First-principles data

| Crystal | Space group | Case | Functional | Remark | Result |
|---|---|---|---|---|---|
| TiAuGa | Immm | - | r²SCAN | - | calculated band-gap energy 0.0 eV |
| Fr2NiI5 | I4mm | - | HSE | - | calculated smallest valence-to-conduction band separation at the same k-point 0.55 eV |
| SrAl2Te4 | P4/nbm | -2% biaxial strain in the (110) plane | r²SCAN | without LO-TO splitting | ω_max(Γ) 374 1/cm |
| YFeCo | Imma | - | r²SCAN | - | highest magnetic moment on any atom 2.71 Bohr magnetons; magnetization 0.75 T; magnitude of the spin polarization at the Fermi level 40 %; lowest energy among non-FM spin configurations, referenced to FM 113 meV per magnetic atom |
| NiZn6 | Cmcm | - | r²SCAN | - | elastic modulus c44 66.3 GPa; elastic modulus c55 32.1 GPa; elastic modulus c66 55.2 GPa |
| Hf5Ta2SnC6Sb | R3m | - | r²SCAN | - | crystallographic density D_x 11.52 g/cc; energy relative to the most stable decomposition products 53 meV per atom; cohesive energy 7.44 eV per atom; N(E_F) 0.30 per eV per atom |
| K2NaAs | F-43m | - | PBEsol on HSE06 bands + spin-orbit coupling | - | spherically averaged electron mobility μ_n (300 K) 265.2 cm² V⁻¹ s⁻¹ |
| PdPtSe2 | Pmmm | on the lattice of PdPtS2 | HSE | doubtful | calculated band-gap energy 0.5 eV |
| AgGeF5 | C2/c | - | HSE | - | calculated band-gap energy 4.4 eV |
| ScPtSi3 | P2/m | - | r²SCAN | - | shear modulus 61.6 GPa; Young's modulus 160 GPa; Poisson's ratio 0.30; crystallographic density D_x 6.39 g/cc; bulk modulus 125 GPa; universal elastic anisotropy index 0.48 |
| Sr2MgO2Cl2 | I4/mmm | - | r²SCAN | - | avg. Bader vol. (Sr) 16.9 Å³; avg. Bader vol. (Mg) 4.8 Å³; avg. Bader vol. (O) 14.8 Å³; avg. Bader vol. (Cl) 28.8 Å³ |
| tetragonal Ti2N (111)/palmierite-type Ba3V2O8 (01-15) stack | - | - | r²SCAN+rVV10 | - | closest atomic contact across the interface 1.90 Å; potential step due to the interface dipole 1.56 eV |
| Ti4Sb2P | Pbam | - | r²SCAN | - | DOS at E_F 0.80 per eV per atom |
| RbPaCl14 | P1 | - | r²SCAN+rVV10 | - | occupation n_4p per Rb atom 6.0; DOS-weighted average of E − E_VBM over occupied Rb 4p states -8.98 eV; occupation n_6d per Pa atom 2.5; occupation n_5f per Pa atom 1.6; DOS-weighted average of E − E_VBM over occupied Pa 5f states -1.38 eV; occupation n_3p per Cl atom 5.1 |
| Ni3Cu2Si2 | R-3m | - | r²SCAN | - | partial DOS of Ni 3d states at E_F per eV and Ni atom 0.36; partial DOS of Cu 3d states at E_F per eV and Cu atom 0.13; partial DOS of Si 3p states at E_F per eV and Si atom 0.32 |
| Mg4CuAu5 | P4/mmm | - | r²SCAN | - | reflectance at a wavelength of 450 nm 79 %; reflectance at a wavelength of 550 nm 83 %; reflectance at a wavelength of 633 nm 85 %; reflectance at a wavelength of 650 nm 86 % |